Simulation summary

SrMgRu2Ge2 (strontium magnesium ruthenium germanide) (P4mm) by r2SCAN => reflectance (450 nm) 39 %, reflectance (550 nm) 44 %, reflectance (633 nm) 41 %, reflectance (650 nm) 42 %
PbCdSe2 (lead cadmium selenide) (Pmc21) by PET-OMat-S (machine-learned potential) => lowest optical phonon at the zone centre (negative if imaginary) 18.24 cm⁻¹